| Compound | Symmetry | Functional | Result |
|---|---|---|---|
| AuIn$_{2}$ | No. 225 | r2SCAN | volume of the unit cell (12 atoms) 284.3 Å³ |
| samarium aluminate (SmAlO$_{3}$) | No. 62 | r2SCAN+rVV10 | cell volume 207.2 Å³; number of atoms in the cell 20 |
| HfN$_{3}$NbRu | No. 149 | PBEsol | unit cell volume (Z = 2) 127.5 Å³ |
| gallium tribromide (GaBr$_{3}$) | No. 14 | HSE06 | unit cell volume 680.3 Å³; number of atoms in the cell 16 |
| LiIn7 | Fm-3m | SevenNet-l3i5 (machine-learned potential) | unit cell volume 833.0 Å³; number of formula units Z 4; volume per atom 26.03 Å³ |
| AlAs$_{3}$In$_{5}$Sb$_{3}$ | No. 38 | SevenNet-l3i5 (machine-learned potential) | unit cell volume (Z = 2) 634.5 Å³ |
| monoclinic strontium metaniobate | - | r2SCAN | unit cell volume (Z = 4) 477.4 Å³ |
| K2PdBr2Cl2 | Pmm2 | r2SCAN+rVV10 | volume of the unit cell 211.8 Å³; number of formula units Z 1 |
| BaDy$_{2}$NiO$_{5}$ | No. 62 | r2SCAN+U | volume of the unit cell (36 atoms) 489.6 Å³ |
| CoCs$_{2}$NbS$_{4}$ | No. 2 | r2SCAN+rVV10 | conventional cell volume 960.6 Å³; number of formula units Z 4; volume per atom 30.02 Å³ |
| N$_{3}$Sc$_{2}$Y | No. 139 | PBE | cell volume (12 atoms) 152.4 Å³ |
| SnSi9 | I-4m2 | PBEsol | unit cell volume 425.9 Å³; number of formula units Z 2 |
| ZnAt2 | P-3m1 | BEEF-vdW | unit cell volume (Z = 1) 118.7 Å³; volume per atom 39.56 Å³ |
| antiperovskite IK$_{3}$O | - | r2SCAN+D4 | unit cell volume (Z = 1) 146.9 Å³; volume per atom 29.37 Å³ |
| CMoW | No. 164 | PBEsol | volume of the unit cell 73.88 Å³; number of formula units Z 2; volume per atom 12.31 Å³ |
| GaInSb$_{2}$ | No. 115 | PBEsol | conventional cell volume 252.4 Å³; number of atoms in the cell 8 |
| PS$_{2}$Y$_{3}$ | No. 71 | r2SCAN | volume of the unit cell (12 atoms) 260.8 Å³ |
| bismuth niobate (BiNbO$_{4}$) | No. 36 | SevenNet-0 (machine-learned potential) | cell volume V (Z = 4) 349.3 Å³ |
| Ag$_{4}$Cu$_{3}$Pd$_{3}$ | No. 65 | PBEsol | unit cell volume (20 atoms) 289.4 Å³ |
| NaScSnO4 | Pmc21 | r2SCAN | cell volume 333.5 Å³; number of formula units Z 4 |
| CsIn$_{2}$Pb$_{2}$Rb | No. 99 | r2SCAN | unit cell volume 234.7 Å³; number of formula units Z 1 |
| Ag$_{5}$Eu | No. 191 | PBE | unit-cell volume 130.7 Å³; number of atoms in the cell 6 |
| Cu$_{4}$P$_{8}$SiSn$_{3}$ | No. 5 | r2SCAN | volume of the conventional unit cell 644.1 Å³; number of formula units Z 2 |
| Ba$_{2}$CrMnO$_{6}$ | No. 166 | r2SCAN | unit cell volume (hexagonal axes, Z = 6) 759.6 Å³ |